NiAs-type ZrTe by PBE → unit cell volume 96.40 Å³, number of atoms in the cell 4
Fe3GeN (I4/mcm) by r2SCAN → unit cell volume (Z = 4) 224.4 Å³
TiSi2O6 (C222) by SevenNet-l3i5 (machine-learned potential) → unit cell volume (Z = 2) 288.3 Å³, volume per atom 16.02 Å³
AlCaBaF7 (P2/c) by r2SCAN+rVV10 → unit cell volume (40 atoms) 529.6 Å³
ZnCdSSe (P63mc) by HSE06 → unit cell volume 194.3 Å³, number of formula units Z 2, volume per atom 24.29 Å³
MoGe2 (Pnma) by r2SCAN+D3(BJ) → unit cell volume 185.7 Å³, number of formula units Z 4, volume per atom 15.48 Å³
Cs2Pb2I3Br3 (Pmc21) by r2SCAN → unit cell volume 858.0 Å³, number of atoms in the cell 20
AlBN2 (P-6m2) by PBEsol+D3(BJ) → unit cell volume 46.57 Å³, number of formula units Z 1, volume per atom 11.64 Å³